Simulation summary

When Fe2PbO4 [Ama2] (element: Fe) is calculated with PBEsol+U+V, the mean Hubbard parameter U from linear-response calculations is 6.33 eV, the linear-response inter-site V averaged over the ligands is 1.39 eV and the d-orbital contribution to the valence band maximum from PBEsol+U+V is 12 %.